r2SCAN+rVV10 predicts that Rb₃Mg₂SnBr₉ (P3̄m1) has a cell volume V of 486.1 Å³ and a number of formula units Z of 1. SevenNet-0 (machine-learned potential) predicts that Si₂SbAs₃O₁₄ (P3) has a cell volume V of 278.6 Å³ and a number of formula units Z of 1. LDA predicts that tin sesquioxide (Pmn2₁) has a cell volume V (10 atoms) of 146.0 Å³. r2SCAN predicts that holmium hexaboride (Pm3̄m) has a cell volume V (7 atoms) of 67.83 Å³ and a volume per atom of 9.690 Å³. r2SCAN predicts that MgScZrN₃ (C2/m) has a cell volume V (24 atoms) of 274.6 Å³ and a volume per atom of 11.44 Å³. PET-OMat-S (machine-learned potential) gives Sn2Si3 (R-3m) a cell volume V (hexagonal axes) of 784.3 Å³, a number of formula units Z of 6 and a volume per atom of 26.14 Å³. r2SCAN gives cobalt dioxide (Pnma) a cell volume V of 109.3 Å³ and a number of formula units Z of 4. PBE gives Hf₄ZrC₂N₃ (Imm2) a cell volume V of 244.1 Å³, a number of atoms in the cell of 20 and a volume per atom of 12.21 Å³. r2SCAN+U gives SrLaNiO₄ (I4mm) a cell volume V (14 atoms) of 182.0 Å³. PET-MAD-S 1.6 (machine-learned potential) gives Mg2Si (P-62m) a cell volume V of 174.4 Å³ and a number of formula units Z of 3. r2SCAN gives K₄OsO₆ (R3̄c) a cell volume V (hexagonal axes) of 1119 Å³ and a number of atoms in the cell of 66. r2SCAN predicts that Ir₂Cu₃Al₃ (P3m1) has a cell volume V (8 atoms) of 114.4 Å³. PET-OMat-S (machine-learned potential) predicts that Ta₂MnCuPt₁₂ (I4/mmm) has a cell volume V (32 atoms) of 495.2 Å³. r2SCAN+rVV10 predicts that TiS3 (P21/m) has a cell volume V (8 atoms) of 148.5 Å³. HSE06 predicts that CaFeO3 (P21/c) has a cell volume V of 211.8 Å³ and a number of atoms in the cell of 20. PBE predicts that SnSi₉ (R3m) has a cell volume V (hexagonal axes, 30 atoms) of 653.2 Å³. r2SCAN gives Mo₄GaSnC₂ (P6̄m2) a cell volume V (8 atoms) of 112.0 Å³. HSE06 gives zinc tungstate (P2/c) a cell volume V (12 atoms) of 133.2 Å³. MACE-MPA-0 (machine-learned potential) gives rhombohedral lithium niobate (R3c) a cell volume V (hexagonal axes) of 335.5 Å³ and a number of formula units Z of 6. MACE-MPA-0 (machine-learned potential) predicts that Sn₃GaN (Cmcm) (remark: doubtful: it relaxed to a cell whose proportions differ from the given one's by over 8%) has a cell volume V (20 atoms) of 428.3 Å³. PET-MAD-S 1.6 (machine-learned potential) gives NbCu₂ (P6₄22) a cell volume V of 127.2 Å³ and a number of formula units Z of 3. r2SCAN+D3(BJ) gives AsCl₂Br (P1) a cell volume V of 128.5 Å³ and a number of atoms in the cell of 4. r2SCAN gives strontium aluminosilicate (P3̄) a cell volume V (Z = 1) of 177.9 Å³ and a volume per atom of 13.68 Å³. MACE-MPA-0 (machine-learned potential) predicts that Pb₂SeTe (P4/mmm) has a cell volume V of 132.1 Å³, a number of atoms in the cell of 4 and a volume per atom of 33.03 Å³. r2SCAN+rVV10 gives C₇H₇NO₄S (P2₁/c) a cell volume V of 776.8 Å³ and a number of formula units Z of 4. HSE06 gives PdInO₂ (R3̄m) a cell volume V (hexagonal axes, 12 atoms) of 167.4 Å³. OFR2 gives h-BN-type zinc oxide (P6₃/mmc) a cell volume V (Z = 2) of 45.40 Å³ and a volume per atom of 11.35 Å³. PBE predicts that GaAlP2 (R3m) has a cell volume V (hexagonal axes) of 250.5 Å³ and a number of atoms in the cell of 12. MACE-MPA-0 (machine-learned potential) gives Li4Fe4As3Bi (P4mm) a cell volume V (12 atoms) of 186.2 Å³. PBEsol predicts that TiCo₂Si₆ (P3̄m1) has a cell volume V (9 atoms) of 123.8 Å³. PET-OMAD-S+D3(BJ) (machine-learned potential) predicts that mercurous bromide (I4/mmm) has a cell volume V of 220.1 Å³ and a number of atoms in the cell of 8. r2SCAN gives MnZn₂ (I4₁/amd) a cell volume V of 333.8 Å³, a number of atoms in the cell of 24 and a volume per atom of 13.91 Å³.